compound	space group	case	theory	remark	Sommerfeld coefficient γ [mJ/(mol K²)]	lab value
ScCoZn	#74	-	PBEsol+DMFT	-	5.400	-
Co6Pd	#166	-	PBEsol+DMFT	-	105.07	-
VCo2Ni(0001) surface	#166	12.0 Å thick	PBEsol+DMFT	-	23.636	-
NbGeO4	#65	+1% (001) biaxial strain	PBEsol+DMFT	-	4.776	-
Ti2CoCu	#123	with the lattice vectors of Ti2CoAu	PBEsol+DMFT	-	20.360	-
Sc4RuCo2Zn	R-3m	-	PBEsol+DMFT	-	15.336	-
Nb2PtPd3	#25	-	PBEsol+DMFT	-	9.030	-
TaFe4Al3	#123	-	PBEsol+DMFT	-	47.192	-
Ni	#223	-	PBEsol+DMFT	-	21.54	Ni (Fm-3m): Sommerfeld coefficient = 7.02 mJ/(mol K²) (low-temperature specific heat)
Ru5Ir2Ni	#166	-	PBEsol+DMFT	-	37.656	-
LiFe2Si	#225	-	PBEsol+DMFT	-	32.676	-
TiAu2Al	-	(110) film, about 9 Å thick, with In for the outermost Al	PBEsol+DMFT	-	14.688	-
Co2CuIn2	#139	uniaxially strained by +2.4% along [100]	PBEsol+DMFT	-	86.60	-
Ti2C	#164	-	PBEsol+DMFT	-	4.839	-
FeIr4	#12	-3% equibiaxial strain in (001), other strain components zero	PBEsol+DMFT	-	17.445	-
MoWCo8Pt2	#115	SL with (m, n) = (1, 1)	PBEsol+DMFT	-	112.12	-
HfMoSe2Te2	#156	-	PBEsol+DMFT	doubtful: differences from other cells or methods may come from unequal k-meshes, smearings or other settings	4.866	-
CoRu2Ni	#123	-	PBEsol+DMFT	-	21.444	-
YPd2Sn	#194	-	PBEsol+DMFT	-	4.564	-
ZrNbCr2Ge2	#99	-	PBEsol+DMFT	-	44.112	-
Ni5Ge	#12	-	PBEsol+DMFT	-	32.466	-
Hf4Pd(110) surface	#139	4.5 Å thick	PBEsol+DMFT	-	10.740	-
Ti2CF2	P-3m1	-	PBEsol+DMFT	-	6.330	-
AlRuPdIn	#216	-	PBEsol+DMFT	-	4.020	-